Calculated properties

2H-CuInO2 [P6_3/mmc], N(O) defect; r2SCAN with HSE06 band edges (remark: further charges may be stable); unpaired-electron count n_unp at a net charge of 0: 1; unpaired-electron count n_unp at a net charge of -1: 0.00
Hf3O3N2 [Cmcm], N vacancy; r2SCAN with HSE06 band edges (remark: further charges may be stable); unpaired-electron count n_unp at a net charge of +3: 0.00; unpaired-electron count n_unp at a net charge of +2: 1; unpaired-electron count n_unp at a net charge of +1: 0.00; unpaired-electron count n_unp at a net charge of 0: 1; unpaired-electron count n_unp at a net charge of -1: 2; unpaired-electron count n_unp at a net charge of -3: 2
Nb2S9 [P-1], F(S) defect, on the 2i (0.4, 0.09, 0.21) site; r2SCAN+rVV10 with HSE06 band edges; unpaired-electron count n_unp at a net charge of +1: 0.00; unpaired-electron count n_unp at a net charge of 0: 1; unpaired-electron count n_unp at a net charge of -1: 0.00
Pb2ZrTiO6 [R3m], Co(Ti) defect; r2SCAN with HSE06 band edges (remark: further charges may be stable); unpaired-electron count n_unp at a net charge of +2: 3; unpaired-electron count n_unp at a net charge of +1: 2; unpaired-electron count n_unp at a net charge of 0: 1; unpaired-electron count n_unp at a net charge of -1: 0.00; unpaired-electron count n_unp at a net charge of -2: 3
TiGeO4 [Cmmm], interstitial Ti; r2SCAN with HSE06 band edges (remark: further charges may be stable); unpaired-electron count n_unp at a net charge of +4: 0.00; unpaired-electron count n_unp at a net charge of +3: 1
Ca2Pt3O8 [R-3m], v(O) defect, 6c lattice site at (0, 0, 0.1) in reduced coordinates; r2SCAN with HSE06 band edges (remark: further charges may be stable); unpaired-electron count n_unp at a net charge of 0: 0.00; unpaired-electron count n_unp at a net charge of -2: 2
ZnBeSi2N4 [I-4], Li on Be's site; r2SCAN with HSE06 band edges (remark: further charges may be stable); unpaired-electron count n_unp at a net charge of 0: 1; unpaired-electron count n_unp at a net charge of -1: 0.00
2H delafossite CuAlO2, F(O) defect; r2SCAN with HSE06 band edges; unpaired-electron count n_unp at a net charge of +1: 0.00; unpaired-electron count n_unp at a net charge of 0: 1; unpaired-electron count n_unp at a net charge of -1: 0.00
CaGa2Se4 [Fddd], Se vacancy, site 32h at 0.0 0.25 0.66; r2SCAN with HSE06 band edges (remark: further charges may be stable); unpaired-electron count n_unp at a net charge of +2: 0.00; unpaired-electron count n_unp at a net charge of 0: 0.00; unpaired-electron count n_unp at a net charge of -1: 1; unpaired-electron count n_unp at a net charge of -2: 0.00
NaCaSiO3(OH) [P2_1], Si(i) defect; r2SCAN with HSE06 band edges; unpaired-electron count n_unp at a net charge of +4: 0.00; unpaired-electron count n_unp at a net charge of +2: 0.00; unpaired-electron count n_unp at a net charge of 0: 0.00; unpaired-electron count n_unp at a net charge of -1: 1; unpaired-electron count n_unp at a net charge of -2: 0.00
Ga7BN8 [Cm], Mg(Ga) defect, at (0.34, 0.24, 0.17) on the 4b Wyckoff position; r2SCAN with HSE06 band edges; unpaired-electron count n_unp at a net charge of 0: 1; unpaired-electron count n_unp at a net charge of -1: 0.00
InGa3N4 [Cm], Mg(In) defect; r2SCAN with HSE06 band edges (remark: further charges may be stable); unpaired-electron count n_unp at a net charge of 0: 1; unpaired-electron count n_unp at a net charge of -1: 0.00
cristobalite-type BPO4 [I-4], interstitial Cu; r2SCAN with HSE06 band edges (remark: further charges may be stable); unpaired-electron count n_unp at a net charge of +2: 1; unpaired-electron count n_unp at a net charge of +1: 0.00; unpaired-electron count n_unp at a net charge of -1: 0.00
ZrMo2O8 [C2/m], Co(Zr) defect; r2SCAN+rVV10 with HSE06 band edges (remark: further charges may be stable); unpaired-electron count n_unp at a net charge of +2: 1; unpaired-electron count n_unp at a net charge of 0: 1; unpaired-electron count n_unp at a net charge of -1: 4; unpaired-electron count n_unp at a net charge of -2: 3
CuNbO3 [C2/m], Ti on Nb's site, site 4h at 0 0.2 0.5; r2SCAN with HSE06 band edges (remark: further charges may be stable); unpaired-electron count n_unp at a net charge of 0: 1; unpaired-electron count n_unp at a net charge of -1: 0.00
Mg4ZnSe5 [R3m], vanadium-on-Mg substitution, Wyckoff position 3a (0, 0, 0.4); r2SCAN+rVV10 with HSE06 band edges; unpaired-electron count n_unp at a net charge of +2: 1; unpaired-electron count n_unp at a net charge of +1: 2; unpaired-electron count n_unp at a net charge of 0: 3
HgBeSe2 [I-42d], Hg vacancy; r2SCAN with HSE06 band edges; unpaired-electron count n_unp at a net charge of +2: 0.00; unpaired-electron count n_unp at a net charge of 0: 0.00; unpaired-electron count n_unp at a net charge of -1: 1; unpaired-electron count n_unp at a net charge of -2: 0.00
Sr3Sc2O6 [I4/mmm], Cl(O) defect, 4e site (0, 0, 0.3); r2SCAN with HSE06 band edges (remark: further charges may be stable); unpaired-electron count n_unp at a net charge of +1: 0.00; unpaired-electron count n_unp at a net charge of 0: 1
Mg3BiN [Pm-3m], N vacancy; r2SCAN with HSE06 band edges (remark: further charges may be stable); unpaired-electron count n_unp at a net charge of +2: 1; unpaired-electron count n_unp at a net charge of +1: 0.00
calcite-type ScBO3, O(i) defect; r2SCAN with HSE06 band edges; unpaired-electron count n_unp at a net charge of +1: 1; unpaired-electron count n_unp at a net charge of 0: 0.00; unpaired-electron count n_unp at a net charge of -2: 0.00
Cd4Se3S [Pmn2_1], v(Cd) defect, Wyckoff position 2a (0, 0.16, 0); r2SCAN+rVV10 with HSE06 band edges (remark: further charges may be stable); unpaired-electron count n_unp at a net charge of +2: 0.00; unpaired-electron count n_unp at a net charge of -1: 1; unpaired-electron count n_unp at a net charge of -2: 0.00
B-Ta2O5 [C2/c], F(O) defect, 8f site at (0.11, 0.45, 0.97); r2SCAN with HSE06 band edges (remark: further charges may be stable); unpaired-electron count n_unp at a net charge of +1: 0.00; unpaired-electron count n_unp at a net charge of 0: 1
R-Nb2O5 [C2/m], F on O's site, site 4i at 0.15 0 0.51; r2SCAN with HSE06 band edges (remark: further charges may be stable); unpaired-electron count n_unp at a net charge of +1: 0.00; unpaired-electron count n_unp at a net charge of 0: 1
double perovskite Ba2CaTeO6, Li(Ca) defect; r2SCAN with HSE06 band edges (remark: further charges may be stable); unpaired-electron count n_unp at a net charge of 0: 1; unpaired-electron count n_unp at a net charge of -1: 0.00
Y4Hf3O12 [P-1], Y on Hf's site, site 2i at 0.11 0.14 0.91; r2SCAN with HSE06 band edges; unpaired-electron count n_unp at a net charge of +1: 0.00; unpaired-electron count n_unp at a net charge of 0: 1; unpaired-electron count n_unp at a net charge of -1: 0.00
C6H3N2SBr [P-1], v(H) defect, on the 2i (0.16, 0.39, 0.13) site; r2SCAN+rVV10 with HSE06 band edges (remark: further charges may be stable); unpaired-electron count n_unp at a net charge of 0: 1; unpaired-electron count n_unp at a net charge of -1: 0.00
Sc6MoO12 [R-3], Sc(i) defect; r2SCAN with HSE06 band edges (remark: further charges may be stable); unpaired-electron count n_unp at a net charge of +3: 0.00; unpaired-electron count n_unp at a net charge of +2: 1
Mg2CdZnS4 [I-42m], Li on Mg's site; r2SCAN with HSE06 band edges; unpaired-electron count n_unp at a net charge of +1: 0.00; unpaired-electron count n_unp at a net charge of 0: 1; unpaired-electron count n_unp at a net charge of -1: 0.00
Ba3(VO)2(PO4)4 [P-1], Va(Ba) defect, on the 2i (0.42, 0.79, 0.41) site; r2SCAN with HSE06 band edges (remark: further charges may be stable); unpaired-electron count n_unp at a net charge of +2: 2; unpaired-electron count n_unp at a net charge of -1: 1; unpaired-electron count n_unp at a net charge of -2: 0.00
Li4SeO5 [C2/c], interstitial H; r2SCAN with HSE06 band edges; unpaired-electron count n_unp at a net charge of +1: 0.00; unpaired-electron count n_unp at a net charge of 0: 1; unpaired-electron count n_unp at a net charge of -1: 0.00
TiSi2O6 [C2/c], H(i) defect; r2SCAN with HSE06 band edges (remark: further charges may be stable); unpaired-electron count n_unp at a net charge of +1: 0.00; unpaired-electron count n_unp at a net charge of 0: 1
CuAu-ordered GaAlAs2 [P-4m2], As vacancy; r2SCAN with HSE06 band edges (remark: further charges may be stable); unpaired-electron count n_unp at a net charge of +3: 0.00; unpaired-electron count n_unp at a net charge of +1: 0.00; unpaired-electron count n_unp at a net charge of 0: 1; unpaired-electron count n_unp at a net charge of -1: 0.00; unpaired-electron count n_unp at a net charge of -2: 1; unpaired-electron count n_unp at a net charge of -3: 0.00